compound  symmetry  case  functional  remark  result
C₁₅H₁₀BF₂N₃O₂  #2  -  r2SCAN+rVV10  -  hole effective mass at 16° from [11̄0] 2.8 mₑ; hole effective mass at 16° from [110] 12 mₑ
C₁₁H₉F₂NO₃  #4  -  r2SCAN+rVV10  -  b-axis hole effective mass 13 mₑ; valence-band hole effective mass at an angle of 3° to the reciprocal axis a* 41 mₑ; effective hole mass along a direction tilted 3° from the c axis 48 mₑ
Mg₄CuGa intermetallic  #97  -  HSE06  -  E_f -0.11 eV/atom
V₅Mn₄Fe intermetallic  #123  -  r²SCAN  -  spectral reflectance R(λ) at 450 nm 48 %; spectral reflectance R(λ) at 550 nm 47 %; spectral reflectance R(λ) at 633 nm 48 %; spectral reflectance R(λ) at 650 nm 48 %
BrF₅  #36  -  r2SCAN+rVV10  -  Br 4p orbital occupancy per atom 2.2; centroid of the occupied Br 4p PDOS (E_VBM = 0) -6.80 eV; F 2p orbital occupancy per atom 5.3; centroid of the occupied F 2p PDOS (E_VBM = 0) -2.58 eV
alpha-Ce2S3  Pnma  at 600 K  r²SCAN  -  a-axis κph within one 100 nm crystallite 0.93 W/(m K); phonon thermal conductivity in the b direction inside one 100 nm grain 1.5 W/(m K); lattice thermal conductivity along the c axis within a single 100 nm grain 0.85 W/(m K)
Er2Cu2In  P4/mbm  -  r²SCAN  metallic, and in good metals electrons carry most of the heat  Pugh ratio (K/G) 2.21; longitudinal wave velocity 3.73 km/s; transverse sound velocity 1.98 km/s; Debye-averaged speed of sound 2.22 km/s; characteristic Debye temperature Θ 242 K; minimum lattice contribution to the thermal conductivity 0.58 W/(m K)
Sc₄SiC₂Sb  #187  -  r²SCAN  -  partial DOS of Sc 3d states at EF per eV and Sc atom 0.34; partial DOS of Si 3p states at EF per eV and Si atom 0.33; partial DOS of C 2p states at EF per eV and C atom 0.015; partial DOS of Sb 5s states at EF per eV and Sb atom 0.015; partial DOS of Sb 5p states at EF per eV and Sb atom 0.31
Sc3Sb2P  Fddd  -  r²SCAN  -  (ρλ)_max (worst transport axis) 46.6 ×10⁻¹⁶ Ω m²
AgP₃Se₆  #5  -  r2SCAN+rVV10  -  calculated band-gap energy 1.03 eV
AgPdO₂ (silver palladium oxide)  #10  -  r²SCAN  -  single-crystal elastic constant C44 40.4 GPa; single-crystal elastic constant C55 31.5 GPa; single-crystal elastic constant C66 19.8 GPa; single-crystal elastic constant C15 7.2 GPa; single-crystal elastic constant C25 10.6 GPa; single-crystal elastic constant C35 2.9 GPa
NbAs(001) grown on Ti₄O₅(001)  -  -  r2SCAN+rVV10  -  shortest film–substrate distance 2.28 Å; contact potential 2.32 eV
Fr₂Mn₃Cl₈ (francium manganese chloride)  #12  -  r2SCAN+U+rVV10  -  calculated band-gap energy 3.80 eV
LaBiO₄ (lanthanum bismuth oxide)  #15  -  r²SCAN  -  frequency of the lowest Γ-point optical mode (negative values denote imaginary frequencies) 92.54 cm-1; lattice thermal conductivity at room temperature, averaged over x, y and z 4.533 W/(m K); directionally averaged lattice thermal conductivity at room temperature without isotope scattering 4.534 W/(m K)
Pd(AsF₆)₂  #2  -  r2SCAN + SOC  The undoped crystal's own electrons and holes change the coefficient by 10 μV/K or more up to 10¹⁹ per cm³ at 600 K and up to 10²⁰ at 900 K, and the second set's often at heavier doping and lower temperature too. Those values, of which some even have their sign reversed, hang on the gap, and on giving electrons and holes the same relaxation time. r2SCAN usually makes a gap too narrow. HSE06 gives these bands a gap of 2.97 eV; The holes are so heavy that they may hop rather than move in bands, which the calculation assumes  intrinsic σ/τ at 600 K 0.0011 ×10¹⁸ per Ω m s; intrinsic σ/τ at 900 K 0.028 ×10¹⁸ per Ω m s
Y₂Ru₅Al₉ intermetallic  #139  -  r²SCAN  -  spectral reflectance R(λ) at 450 nm 44 %; spectral reflectance R(λ) at 550 nm 47 %; spectral reflectance R(λ) at 633 nm 50 %; spectral reflectance R(λ) at 650 nm 50 %